Task: estimate the DFT-PBEsol result for CuBr-V.
Answer: conventional cell volume (Z = 8) 311.0 Å³ and volume per atom 19.44 Å³

Q: What does DFT-PBEsol give for rhombohedral InAl₆Sb₇ (space group R3m, no. 160)?
A: The conventional cell volume (hexagonal axes, 42 atoms) is 1256 Å³.

Task: estimate the PET-MAD-S 1.6 (machine-learned potential) result for monoclinic Cu₂HgSiSSe₃ (space group Cm, no. 8).
Answer: conventional cell volume (16 atoms) 347.1 Å³

Task: estimate the DFT-PBEsol result for rhombohedral CaInSeS (space group R3m, no. 160).
Answer: conventional cell volume (hexagonal axes, 12 atoms) 286.7 Å³

Task: estimate the optB88-vdW result for tetragonal BaAgSi₃ (space group I4mm, no. 107).
Answer: conventional cell volume (Z = 2) 217.6 Å³

Q: What does optPBE-vdW give for orthorhombic Zr₂VGaN (space group Cmc2₁, no. 36)?
A: The conventional cell volume is 311.7 Å³ and the number of atoms in the cell is 20.

Task: estimate the DFT-r2SCAN result for tetragonal Ta₈W (space group I4/mmm, no. 139).
Answer: conventional cell volume (Z = 2) 319.9 Å³

Task: estimate the r2SCAN+D3 result for orthorhombic Ba₅(BO₃)₃F (space group Pnma, no. 62).
Answer: conventional cell volume (72 atoms) 1151 Å³ and volume per atom 15.98 Å³